Calculated properties

When C10H26Co3N4O20P4 (P-1) is calculated with r²SCAN+U+rVV10, the Curie point Tc is 1.4 K, the mean-field transition temperature TMF is 6.7 K, the Weiss temperature is -3.2 K and the magnon band width is 1.5 meV. We ran r²SCAN+rVV10 on amorphous Ge40Si27Se33 (remark: a learned potential made the glass; this method failed its lab check; its conductivities tend to be low) and found that its Allen–Feldman thermal conductivity κAF at T = 600 K is 0.257 W m⁻¹ K⁻¹. When Hg3V2O6 (P21/c) is calculated with r²SCAN, the volume is 17.0 Å³/atom. When BaMgAu2In (I-4m2) is calculated with r²SCAN, the imaginary part of the interband dielectric function at 0.5 eV is 69, the imaginary part of the interband dielectric function at 0.75 eV is 45, the imaginary part of the interband dielectric function at 1 eV is 38, the imaginary part of the interband dielectric function at 1.25 eV is 23, the imaginary part of the interband dielectric function at 1.5 eV is 21 and the imaginary part of the interband dielectric function at 2 eV is 9.4.